Simulation summary

- HfTiN$_2$ (Pmma, no. 51): r2SCAN cell volume (8 atoms) 85.23 Å³, volume per atom 10.65 Å³